Calculations on NbPd3 (space group P63/mmc) with LDA yield a cell volume of 117.5 Å³, a number of atoms in the cell of 8 and a volume per atom of 14.68 Å³.
Calculations on Pt3Zn3In2 (space group Pmm2) with PBEsol yield a cell volume (8 atoms) of 128.5 Å³.
With r2SCAN, we obtain for D03 FeCo$_3$ a cell volume (16 atoms) of 178.9 Å³.
Calculations on Cd$_2$Ge$_2$PSbAs$_2$ (space group C2, no. 5) with PBEsol yield a cell volume of 409.4 Å³ and a number of formula units Z of 2.
Calculations on Sr$_3$GaAs$_3$ (space group Cmce, no. 64) with r2SCAN+rVV10 yield a cell volume (56 atoms) of 1589 Å³.
With MACE-MPA-0 (machine-learned potential), we obtain for MoCoFe2 (space group P4/mmm) a cell volume (Z = 1) of 46.78 Å³.
Calculations on cadmium tin nitride (CdSnN$_2$) (space group R-3m, no. 166) with r2SCAN+SOC yield a cell volume (hexagonal axes, 12 atoms) of 152.6 Å³.
With vdW-DF, we obtain for Pb$_2$SeTe (space group R-3m, no. 166) a cell volume (hexagonal axes, 12 atoms) of 422.8 Å³.